DFT results

rVV10 predicts that C22H18O2 (P-1) (P = 2 GPa) has a ΔV/V of -10.02 %.
r2SCAN+rVV10 predicts that Tl3Mg2Cl7 (Cmmm) has an electron effective mass along [100] of 0.48 m_e, an electron effective mass along [001] of 0.59 m_e and an electron m* (∥ b) of 1.6 m_e.
HSE06+SOC gives Al0.3125Ga0.6875Sb/Al0.875Ga0.125Sb on GaSb(001) a ΔEc (Al0.875Ga0.125Sb relative to Al0.3125Ga0.6875Sb) of 0.158 eV, a ΔEv (Al0.3125Ga0.6875Sb relative to Al0.875Ga0.125Sb) of 0.252 eV, a calculated band gap of Al0.3125Ga0.6875Sb of 0.984 eV and a calculated band gap of Al0.875Ga0.125Sb of 1.394 eV.
r²SCAN gives CsRb3Mg2Sn2 (Pm) an energy spacing of the two uppermost valence bands of 0.19 eV.
r²SCAN gives Nb2CuZn (P4/mmm) a Nb 4d partial density of states at the Fermi level per eV per Nb atom of 0.90, a Cu 3d partial density of states at the Fermi level per eV per Cu atom of 0.16 and a Zn 3d partial density of states at the Fermi level per eV per Zn atom of 0.018.
r²SCAN predicts that Rb2HOBr (P21/m) has a static dielectric constant κ of 6.
r²SCAN predicts that Sr2Au4Ga3Sb (P-4m2) has an average QTAIM atomic volume of Sr of 19.3 Å³, an average QTAIM atomic volume of Au of 27.2 Å³, an average QTAIM atomic volume of Ga of 17.3 Å³ and an average QTAIM atomic volume of Sb of 26.1 Å³.
r²SCAN predicts that La7Ni3 (P63mc) has a R(450 nm) of 57 %, a R(550 nm) of 65 %, a R(633 nm) of 64 % and a R(650 nm) of 64 %.